GFN1-xTB (tight binding) gives In2Ga3AlP6 (Cm, no. 8) a volume of the conventional unit cell (Z = 2) of 557.9 Å³.
SCAN gives tetragonal KNbO3 a volume of the conventional unit cell (5 atoms) of 65.93 Å³ and a volume per atom of 13.19 Å³.
r2SCAN meta-GGA predicts that Mg2InGa (P4/mmm) has a volume of the conventional unit cell of 82.44 Å³ and a number of formula units Z of 1.
SevenNet-l3i5 (machine-learned potential) predicts that Hf3Pd4Si4 (Immm) has a volume of the conventional unit cell (Z = 2) of 356.7 Å³.
GGA-PBEsol gives Ta5Sb (P-62m, no. 189) a volume of the conventional unit cell (Z = 1) of 109.8 Å³.
r2SCAN meta-GGA gives Zr2CoNiSi2 (Pmc21) a volume of the conventional unit cell (Z = 2) of 176.9 Å³ and a volume per atom of 14.74 Å³.
HSE06 hybrid DFT predicts that Na2MgH4 (I4/mmm) has a volume of the conventional unit cell of 171.7 Å³ and a number of formula units Z of 2.
PET-MAD-S 1.6 (machine-learned potential) predicts that KLi2F3 (Immm, no. 71) has a volume of the conventional unit cell (Z = 2) of 136.7 Å³ and a volume per atom of 11.39 Å³.
r2SCAN+rVV10 gives YH2Br (R-3m, no. 166) a volume of the conventional unit cell (hexagonal axes, Z = 6) of 374.2 Å³ and a volume per atom of 15.59 Å³.
r2SCAN meta-GGA gives MgAuSb (F-43m, no. 216) a volume of the conventional unit cell (12 atoms) of 271.3 Å³.
PET-OMat-S (machine-learned potential) predicts that ZrCrN (P4/nmm) has a volume of the conventional unit cell (Z = 2) of 73.87 Å³ and a volume per atom of 12.31 Å³.
r2SCAN meta-GGA predicts that Sr5Mg4Al (P4/mmm, no. 123) has a volume of the conventional unit cell (10 atoms) of 355.7 Å³ and a volume per atom of 35.57 Å³.
r2SCAN meta-GGA predicts that NiAlSi2 (P3m1, no. 156) has a volume of the conventional unit cell (48 atoms) of 737.8 Å³ and a volume per atom of 15.37 Å³.
GGA-PBEsol predicts that MgGa2SiN4 (I-42m, no. 121) has a volume of the conventional unit cell (Z = 2) of 175.6 Å³ and a volume per atom of 10.97 Å³.
GFN1-xTB (tight binding) gives Al4PAs3 (Pc) a volume of the conventional unit cell (16 atoms) of 344.6 Å³.
DFT-LDA gives GaSb3Se4Te2 (R3m) a volume of the conventional unit cell (hexagonal axes, 30 atoms) of 775.5 Å³.
rev-vdW-DF2 gives Pd2AgZn6 (P-62m, no. 189) a volume of the conventional unit cell (9 atoms) of 134.0 Å³.
PET-MAD-S 1.6 (machine-learned potential) gives CaGeTe2 (P4/mmm, no. 123) a volume of the conventional unit cell (4 atoms) of 120.1 Å³.
r2SCAN+rVV10 predicts that Pr7C3I10 (P-1, no. 2) has a volume of the conventional unit cell (Z = 2) of 1353 Å³.
GGA-PBEsol gives RuPtAl2 (P4/mmm, no. 123) a volume of the conventional unit cell (4 atoms) of 54.10 Å³.
r2SCAN+U gives LiZnSbO3 (P-1, no. 2) a volume of the conventional unit cell of 180.4 Å³, a number of formula units Z of 2 and a volume per atom of 15.03 Å³.
DFT-LDA gives MgZnSe2 (Pmc21) a volume of the conventional unit cell of 192.2 Å³, a number of formula units Z of 2 and a volume per atom of 24.03 Å³.
HSE06 hybrid DFT gives CuCrSe2 (R3m, no. 160) a volume of the conventional unit cell (hexagonal axes, Z = 3) of 231.6 Å³ and a volume per atom of 19.30 Å³.
SCAN gives delta-NbN a volume of the conventional unit cell of 87.45 Å³, a number of atoms in the cell of 8 and a volume per atom of 10.93 Å³.
HSE06 hybrid DFT predicts that CaMn16Cr7O32 (P1, no. 1) has a volume of the conventional unit cell of 615.4 Å³ and a number of atoms in the cell of 56.
HISS gives YCu2Al3 (P6/mmm, no. 191) a volume of the conventional unit cell of 99.35 Å³, a number of formula units Z of 1 and a volume per atom of 16.56 Å³.
GGA-PBEsol gives HgMnTe2 (Pmmm, no. 47) (remark: doubtful) a volume of the conventional unit cell (4 atoms) of 100.9 Å³.
GGA-PBEsol gives chalcopyrite MgSiAs2 a volume of the conventional unit cell of 374.1 Å³, a number of atoms in the cell of 16 and a volume per atom of 23.38 Å³.
r2SCAN+rVV10 predicts that KInP2 (P21) has a volume of the conventional unit cell (8 atoms) of 222.8 Å³.
GGA-PBEsol gives HgHfO3 (Pnma, no. 62) a volume of the conventional unit cell (20 atoms) of 254.8 Å³.
HSE06 hybrid DFT gives Sr3Ti2Ta2O12 (Pn-3m, no. 224) a volume of the conventional unit cell of 484.1 Å³ and a number of formula units Z of 2.
PBE+D3(BJ) gives β′-AgCd a volume of the conventional unit cell (Z = 1) of 36.54 Å³.